We ran r²SCAN+rVV10 on SnIn2Se (I-42d) and found that its elastic stiffness C11 is 54.7 GPa, its elastic stiffness C12 is 37.3 GPa, its elastic stiffness C13 is 35.2 GPa, its elastic stiffness C33 is 59.8 GPa, its elastic stiffness C44 is 23.3 GPa and its elastic stiffness C66 is 25.3 GPa. We ran r²SCAN+U on LaCoB5O10 (P21/c) and found that its elastic stiffness C44 is 98.1 GPa, its elastic stiffness C55 is 87.5 GPa, its elastic stiffness C66 is 93.7 GPa, its elastic stiffness C15 is 39.8 GPa, its elastic stiffness C25 is 5.0 GPa and its elastic stiffness C35 is 4.1 GPa.